Computed values

orthorhombic Al₂In₂PSb₃ (space group #25) by MACE-MPA-0+D3(BJ) (machine-learned potential) => unit cell volume 232.2 Å³, number of formula units Z 1
tetragonal Al₂Ga₂La (space group #139) by r2SCAN => unit cell volume 202.7 Å³, number of formula units Z 2
tetragonal InAgGeSe₄ (space group #82) by r2SCAN-L => unit cell volume (14 atoms) 376.7 Å³
cubic Xe (space group #225) by r2SCAN+D3(BJ) => unit cell volume (4 atoms) 244.9 Å³
La4Ni3Sn8 (space group Pmm2) by r2SCAN+rVV10 => unit cell volume (15 atoms) 367.8 Å³
monoclinic RhFeO₄ (space group #14) by r2SCAN+U => unit cell volume (12 atoms) 123.2 Å³
monoclinic CuNiMoNb₅B₆ (space group #8) by r2SCAN => unit cell volume 311.4 Å³, number of atoms in the cell 28
rhombohedral Ca₂N (space group #166) by PET-OMAD-S (machine-learned potential) => unit cell volume (hexagonal axes, 9 atoms) 223.0 Å³, volume per atom 24.78 Å³